We ran r²SCAN+U on Ga2CrSbO8 (space group Cmmm, No. 65) (300 K) and found that its κL along a is 14 W m-1 K-1, its κ_lat (b axis) is 8.8 W m-1 K-1 and its κL,c is 16 W m-1 K-1.
We ran r²SCAN shifted to the HSE06 gap on BiMoO4Cl (space group C2/m, No. 12) and found that its lowest photon energy with direct absorption coefficient α_dir ≥ 1 μm⁻¹ is 4.52 eV, its calculated excess of the optical onset over the energy gap is 0.19 eV, its lowest photon energy with direct absorption coefficient α_dir ≥ 10 μm⁻¹ is 4.74 eV, its direct absorption coefficient at 589 nm is 0.00 per μm and its η_max of an ideal 0.5 μm thick solar cell (direct transitions only) is 0.0 %.
When CsSrInI6 (space group P312, No. 149) is calculated with DFT-r2SCAN (remark: without LO-TO splitting), the highest phonon wavenumber at q = 0 (without LO–TO splitting) is 145 cm^-1.
We ran MACE-MPA-0 (machine-learned potential) on quaternary Heusler MnFeCoGa (space group F-43m) (+0.75% biaxial strain in the (001) plane) and found that its elastic strain energy is 0.684 meV/atom and its mean biaxial stress (tension positive) is 1.239 GPa.
We ran HSE06+SOC on AgCu2PSe4 (space group I-42m, No. 121) and found that its undoped Seebeck coefficient at 600 K is -558 uV/K and its undoped Seebeck coefficient at 900 K is -312 uV/K.
We ran DFT-r2SCAN on Rb2KPbF8 (space group P2/m) and found that its electron band mass is 15.00 mₑ.
We ran DD-RSH-CAM on Si on N's site in Cu(C4H4N2)(SCN) (space group P21) (site 2a at 0.23 0.88 0.29) and found that its (0/1+) CTL above the VBM is 0.88 eV, its (0/1+) CTL below the CBM is 3.25 eV, its (1-/0) CTL above the VBM is 1.88 eV and its (1-/0) CTL below the CBM is 2.25 eV.
We ran r²SCAN+rVV10 on Sn2AsSe (space group I41/amd) and found that its Vzz(Se) is -7.02 ×10²¹ V/m² and its ηQ(Se) is 0.00.
We ran r²SCAN+U+rVV10 on CuRh2O6 (space group Pnnm, No. 58) and found that its volume is 10.1 Å³/atom.
We ran DFT-r2SCAN on LaAl2CmO6 (space group Imm2, No. 44) and found that its volume is 10.8 Å³/atom.
We ran B3LYP on C40 VSi2 and found that its spin contribution to the V magnetic moment is 0.29 μB.
When Na2HTeSO5F3 (space group P2_1/c, No. 14) is calculated with DFT-r2SCAN, the C46 is 3.3 GPa.
We ran r²SCAN's bands fitted to HSE06's (with spin-orbit coupling) on wurtzite-derived Mg2SbN3 (space group Cmc21) and found that its Eg used (HSE06+SOC) is 2.77 eV.
We ran r²SCAN+rVV10 on the cubic Ba3SnO(110)/hexagonal MoS2(0001) interface (remark: this method failed a lab check: work of separation) and found that its W_sep is 0.68 J/m^2.
When CoNi4Al5 (space group P4/mmm, No. 123) is calculated with PET-OMat-S (machine-learned potential), the lowest ω_opt(Γ) (< 0 if imaginary) is 97.79 cm^-1.
We ran DFT-r2SCAN on Hf3RuIr2 (space group Cmmm) and found that its g(EF) is 0.58 per eV per atom.
When RuGa3(001) (space group P4_2/mnm, No. 136) (terminated by half a layer of Ga, with Ga beneath, from the bulk band edges) is calculated with DFT-r2SCAN, the CBM depth below vacuum is 3.88 eV.
We ran DFT-r2SCAN on Sc2InN3 (space group P-3m1) and found that its ΔHf is -1.40 eV atom⁻¹.
We ran r²SCAN+SOC on electrons in Sr2Al2SiO7 (space group P2_1, No. 4) and found that its (S²σ/τ)_max at T = 300 K is 2.8 ×10¹⁰ W/(m K² s), its (S²σ/τ)_max at T = 600 K is 7.7 ×10¹⁰ W/(m K² s) and its (S²σ/τ)_max at T = 900 K is 14 ×10¹⁰ W/(m K² s).
We ran DFT-r2SCAN on AgVF6 (space group P4_2/mcm, No. 132) and found that its energy above the convex hull is 7 meV/atom, its cohesive energy is 4.15 eV atom⁻¹ and its density is 4.32 g/cc.
When the orthorhombic CaNb2O4(100)/cubic SrF2(110) interface is calculated with r²SCAN+rVV10, the d_min (film–substrate) is 2.23 Å.
When the cubic Cu3Au(110)/hexagonal YCu5(10-10) interface is calculated with r²SCAN+rVV10, the W_sep is 3.13 J/m^2, the d_min (film–substrate) is 2.39 Å and the CPD is 1.37 eV.
When CaMn2SnO6 (space group R3, No. 146) is calculated with r²SCAN+U and HSE06, the C15 is 9.9 GPa.
We ran r²SCAN+rVV10 on CuZn2F8 (space group P-1) and found that its effective mass of holes at 21° to the bc-plane normal is 2.5 mₑ, its hole effective mass at 5° from [101] is 7.3 mₑ and its mh* (2° from b*) is 45 mₑ.